DFT results

According to r²SCAN, ZrRhCuSn (F-43m) has an onset of interband transitions of 0.98 eV, a solar absorptance of an opaque sample of 47 %, a T_lum (film thickness 10 nm) of 23 % and an average interband contribution to Im(ε) in the 800–2500 nm range of 18.